Calculated properties

compound & space group & theory & result \\
\hline
PtHfSSe$_{3}$ & P3m1 & rVV10 & unit cell volume 141.4 Å³; number of atoms in the cell 6 \\
corundum V2O3 & R-3c & PBEsol & cell volume V (hexagonal axes, 30 atoms) 281.9 Å³; volume per atom 9.398 Å³ \\
Ga$_{2}$ZnPt$_{2}$ & P-3m1 & HSE06 & volume of the conventional unit cell (Z = 1) 81.43 Å³ \\
MnFe & Pmma & MACE-MPA-0 (machine-learned potential) & volume of the conventional unit cell (4 atoms) 41.50 Å³ \\
Sn$_{2}$CuPd & P-3m1 & PBE & unit cell volume 80.06 Å³; number of atoms in the cell 4 \\
AuWHf$_{2}$ & Cmmm & PBEsol & conventional cell volume (8 atoms) 147.1 Å³; volume per atom 18.39 Å³ \\
NbTl$_{2}$CsTe$_{2}$Se$_{2}$ & Fmm2 & r²SCAN & volume of the conventional unit cell (32 atoms) 1195 Å³; volume per atom 37.36 Å³ \\
In$_{2}$Ba$_{2}$Se$_{5}$ & Pbca & LAK & unit cell volume 2377 Å³; number of atoms in the cell 72 \\